[PBEsol] TaNiSi2 [Cmcm], at the lattice parameters of ZrNiSi2: K_0 = 135 GPa
[SevenNet-0 (machine-learned potential)] Cr2TaNbC4 [R-3m] (remark: without LO-TO splitting): maximum zone-center phonon frequency (no LO-TO splitting) = 667 cm-1
[r²SCAN with HSE06 band edges] Li4Ca2MgSi2N6 [C2/m], carbon atom occupying a nitrogen lattice site, Wyckoff 4i, at 0.38 0 0.69 in direct coordinates: ZPL (e⁻ capture at q = 0) = 2.97 eV, E_rel (e⁻ capture at q = 0) = 0.75 eV, mean phonon energy ħω for electron capture at q = 0 = 79 meV, lower bound on the Huang–Rhys factor S for electron capture in charge state 0 = 9.5, classical ΔE_b for nonradiative electron capture at charge 0 = 1.63 eV, free-to-bound emission peak (radiative electron capture, initial q = 0) = 2.22 eV
[r2SCAN] Li2CaSiO4 [I-42m]: elastic stiffness C11 = 234 GPa, elastic stiffness C12 = 50.0 GPa, elastic stiffness C13 = 74.8 GPa, elastic stiffness C33 = 108 GPa, elastic stiffness C44 = 71.9 GPa, elastic stiffness C66 = 56.1 GPa
[r2SCAN] CsSiBO4 [Pna2_1]: enthalpy of formation = -2.72 eV per atom
[r²SCAN+rVV10] C18H10CrO5 [P-1]: E_above_hull = 320 meV/atom, cohesive energy = 5.52 eV per atom, density = 1.68 g/cc
[r2SCAN] MoCrGaC [P-6m2]: ε_2^inter(0.5 eV) = 46, ε_2^inter(0.75 eV) = 38, ε_2^inter(1 eV) = 38, ε_2^inter(1.25 eV) = 32, ε_2^inter(1.5 eV) = 26, ε_2^inter(2 eV) = 18
[r²SCAN shifted to the HSE06 gap] CsNaHfO3 [Cmcm]: refractive index along the a axis at 589 nm = 1.78, n (E ∥ b, λ = 589 nm) = 1.86, n (E ∥ c, λ = 589 nm) = 1.83